Computed values

Formula; Symmetry; Functional; Unit cell volume [Å³]; Number of atoms in the cell
Li9La2As5; P63mc; r2SCAN; 624.3; 32